trigonal KAg₃CdC₆N₆ (P312), biaxially strained by +1.5% in the (0001) plane, cell otherwise fixed
functional: PBE0
calculated direct band gap: 4.415 eV

orthorhombic Lu₃TaO₇ (C222₁)
functional: LDA
calculated direct band gap: 3.340 eV

monoclinic Cs₂UO₂Cl₄ (C2/m), +1.5% biaxial strain parallel to (001)
functional: r2SCAN
calculated direct band gap: 2.577 eV

rhombohedral CdZn₂In₂O₆ (R3m), biaxially strained by +3% in the (11-20) plane, cell otherwise fixed
functional: PBEsol
calculated direct band gap: 0.279 eV

orthorhombic Al₄As₃Sb (Pmm2)
functional: PBEsol
calculated direct band gap: 0.776 eV

M-carbon (C)
functional: r2SCAN
calculated direct band gap: 4.556 eV
experiment: C (diamond, Fd-3m): smallest direct gap 7.35 eV

tetragonal MgZnS₂ (I-42d), 1 GPa
functional: LDA
calculated direct band gap: 2.586 eV

cubic Ba₂GaTaO₆ (Fm-3m)
functional: B1WC
calculated direct band gap: 5.424 eV

rhombohedral SrPtF (R-3m)
functional: HSE06
calculated direct band gap: 1.527 eV

monoclinic MgZn₃Se₂Te₂ (Cm)
functional: HSE06
calculated direct band gap: 1.869 eV

orthorhombic Nb₂O₅ (Pmma), -2% biaxial strain parallel to (001)
functional: HSE06
calculated direct band gap: 3.486 eV
experiment: unstrained Nb2O5 (orthorhombic, Pbam): band gap 3.5 eV

tetragonal Be₂Hg₂ZnS₅ (I-4m2), uniaxial strain ε = -1.2% along [110]
functional: DD-PBE0
calculated direct band gap: 2.023 eV